trigonal La<sub>2</sub>O<sub>3</sub> (01-11) grown on monoclinic TaON (100); r²SCAN+rVV10; separation work: 1.85 J/m^2; shortest interfacial contact distance: 1.86 angstrom; interface dipole potential: -2.09 eV
Ti<sub>4</sub>N (Pm-3m, #221); PET-OMAD-S (machine-learned potential); incompressibility: 152 GPa